r2SCAN predicts that a random solid solution of Sr0.25Ba0.75Bi2Ta2O9 (space group I4/mmm) (remark: The cell didn't keep the structure that is given, since the atoms of one kind of site moved 0.51 Å together, so its values are those of a distorted form) has a ⟨Sr–O⟩ bond length of 2.77 angstrom and a ⟨Ba–O⟩ bond length of 2.81 angstrom. r2SCAN gives a random solid solution of InLaO3 (space group Ia-3) (remark: The cell didn't keep the structure that is given, since its atoms moved up to 0.9 Å from their sites, so its values are those of a distorted form) a ⟨In–O⟩ bond length of 2.24 angstrom and a ⟨La–O⟩ bond length of 2.42 angstrom.